## CaCo2Ge2 [I4/mmm]
PBEsol+DMFT results
Sommerfeld coefficient: 6.175 mJ/(mol K²)

## Fe6NiPtN2 [P4/mmm], P4/mmm order with 33% unlike pairs
PBEsol+DMFT results
Sommerfeld coefficient: 201.8 mJ/(mol K²)

## Cr5Al [P4/mmm]
PBEsol+DMFT results
Sommerfeld coefficient: 33.618 mJ/(mol K²)

## NbSn2S2Se4 [P3m1], (0001)-plane biaxial strain: -2.4%
PBEsol+DMFT results
Sommerfeld coefficient: 12.519 mJ/(mol K²)

## gamma′-trinickel aluminide (Ni3Al)
PBEsol+DMFT results
Sommerfeld coefficient: 21.272 mJ/(mol K²)
experiment: Sommerfeld coefficient = 26 mJ/(mol K²) (Cu3Au type)

## Hf2Co3Zn [P-3m1]
PBEsol+DMFT results
Sommerfeld coefficient: 23.820 mJ/(mol K²)

## CrMo2Os6Si3 [Immm], in the unit cell of CrMo2Fe6Si3
PBEsol+DMFT results
Sommerfeld coefficient: 31.74 mJ/(mol K²)

## Ti7Co6 [R-3m]
PBEsol+DMFT results
Sommerfeld coefficient: 40.74 mJ/(mol K²)

## Ti6IrBi [Pm-3], external pressure of 6 GPa
PBEsol+DMFT results
Sommerfeld coefficient: 26.864 mJ/(mol K²)

## ordered Hf0.5Ti0.5Ni3 [P-6m2]
PBEsol+DMFT results
Sommerfeld coefficient: 5.052 mJ/(mol K²)

## VW7 [P4/mmm]
PBEsol+DMFT results
Sommerfeld coefficient: 8.112 mJ/(mol K²)

## PdAg2O [Cmcm]
PBEsol+DMFT results
Sommerfeld coefficient: 2.760 mJ/(mol K²)

## TaMo2N [Cmmm]
PBEsol+DMFT results
Sommerfeld coefficient: 6.092 mJ/(mol K²)

## Nb2Mn3Si [R-3m]
PBEsol+DMFT results
Sommerfeld coefficient: 60.18 mJ/(mol K²)

## NiCuAsO [P4/nmm]
PBEsol+DMFT results
Sommerfeld coefficient: 11.272 mJ/(mol K²)

## Zr2VC3 [P4/mmm]
PBEsol+DMFT results
Sommerfeld coefficient: 7.314 mJ/(mol K²)